According to PBEsol+DMFT, the VNbSb4(0 1 0) surface in Cm (film thickness 3.6 Å) has a long-time d-shell moment in the paramagnet (maximum over sites) of 2.026 μ_B and a largest instantaneous d-shell magnetic moment of 2.655 μ_B.
According to PBEsol+DMFT, Al8Fe4Hf in I4/mmm (under 5 GPa pressure) has a long-time d-shell moment in the paramagnet (maximum over sites) of 0.846 μ_B, a largest instantaneous d-shell magnetic moment of 1.841 μ_B and a quasiparticle mass enhancement factor m*/mb of 2.329.